Simulation summary

Formula & Symmetry & Functional & Remark & Result \\
\hline
monoclinic CuGaMo2O8 & No. 15 & r2SCAN & - & conventional cell volume (Z = 4) 508.8 Å³ \\
tetragonal Bi2La3Te3 & No. 129 & PBEsol & - & unit cell volume 512.2 Å³; number of formula units Z 2 \\
orthorhombic As5Ga2In3 & No. 44 & HSE06 & - & unit cell volume 523.2 Å³; number of atoms in the cell 20 \\
SiO2 & C2 & PET-OMAD-S (machine-learned potential) & - & unit cell volume 414.2 Å³; number of formula units Z 8 \\
Bi4P2S3 & P-3m1 & r²SCAN+rVV10 & - & unit cell volume (9 atoms) 229.6 Å³ \\
cubic Al & No. 225 & PBE & - & volume of the conventional unit cell (4 atoms) 65.96 Å³ \\
ZrTiO4 & Pmc21 & MACE-MPA-0 (machine-learned potential) & doubtful & volume of the conventional unit cell 234.1 Å³; number of atoms in the cell 12 \\
cubic AlCoLiNb & No. 216 & r2SCAN & - & unit cell volume 207.3 Å³; number of atoms in the cell 16 \\
Bi2MgTiO6 & R3 & r2SCAN & - & volume of the unit cell (hexagonal axes) 378.3 Å³; number of atoms in the cell 30; volume per atom 12.61 Å³ \\
Ti4Co & I4/m & MEAM (force field) & doubtful: it relaxed to a cell whose proportions differ from the given one's by over 8% & cell volume 154.5 Å³; number of atoms in the cell 10 \\
monoclinic AsMgPSn & No. 9 & r2SCAN & - & unit cell volume 420.7 Å³; number of atoms in the cell 16; volume per atom 26.29 Å³ \\
tetragonal CaCl2Cs2I2 & No. 139 & r2SCAN & - & unit cell volume 576.4 Å³; number of atoms in the cell 14; volume per atom 41.17 Å³ \\
orthorhombic CaLiN & No. 62 & r2SCAN & - & unit-cell volume (Z = 4) 170.7 Å³ \\
orthorhombic CuEuIn4 & No. 63 & PBE+U & - & volume of the unit cell (24 atoms) 592.3 Å³ \\
In3GaO & Pm-3m & MACE-MPA-0 (machine-learned potential) & - & volume of the unit cell 104.5 Å³; number of formula units Z 1; volume per atom 20.91 Å³ \\
Ta4VMo & Amm2 & MACE-MPA-0 (machine-learned potential) & - & unit cell volume (Z = 2) 203.5 Å³ \\
rhombohedral F3FrPb & No. 161 & r²SCAN+SOC & - & volume of the conventional unit cell (hexagonal axes) 680.9 Å³; number of atoms in the cell 30 \\
triclinic Rh2S5Zr & No. 2 & r²SCAN+rVV10 & - & unit cell volume 566.1 Å³; number of atoms in the cell 32 \\
rhombohedral Al2HfO6Sr & No. 155 & r2SCAN & - & conventional cell volume (hexagonal axes) 304.7 Å³; number of atoms in the cell 30 \\
In3N2As & I-4m2 & HSE06 & - & volume of the unit cell 228.9 Å³; number of formula units Z 2 \\
monoclinic Hg6MgPbSe8 & No. 6 & PBEsol & - & cell volume (Z = 1) 475.5 Å³; volume per atom 29.72 Å³ \\
rhombohedral H9K2Tc & No. 155 & r2SCAN & - & conventional cell volume (hexagonal axes, 36 atoms) 514.1 Å³ \\
tetragonal N2Sr & No. 139 & PBE & - & unit cell volume 93.74 Å³; number of formula units Z 2; volume per atom 15.62 Å³ \\
rhombohedral NaSbTe2 & No. 166 & PBEsol & - & cell volume V (hexagonal axes, 12 atoms) 370.5 Å³; volume per atom 30.88 Å³ \\
orthorhombic PdSr & No. 63 & r2SCAN & - & volume of the conventional unit cell 218.0 Å³; number of atoms in the cell 8 \\
PdO2 & I41/amd & PBE & - & cell volume (Z = 4) 154.7 Å³ \\
trigonal Ba3CdNb2O9 & No. 164 & r2SCAN & - & unit cell volume (15 atoms) 218.6 Å³; volume per atom 14.57 Å³ \\
delafossite CuLaO2 & No. 166 & r2SCAN & - & unit-cell volume (hexagonal axes) 219.0 Å³; number of atoms in the cell 12 \\
cubic Hf3N4 & I-43d & PBEsol & - & conventional cell volume (28 atoms) 294.3 Å³; volume per atom 10.51 Å³ \\
tetragonal Ag10F4S2Sr3 & No. 139 & r2SCAN & - & conventional cell volume 676.0 Å³; number of atoms in the cell 38 \\
PdPt2F9 & P321 & vdW-DF-cx & doubtful: it relaxed to a cell whose proportions differ from the given one's by over 8% & cell volume 162.2 Å³; number of formula units Z 1; volume per atom 13.51 Å³ \\
monoclinic AlCsTe2 & No. 15 & r²SCAN+rVV10 & - & conventional cell volume 639.7 Å³; number of atoms in the cell 16 \\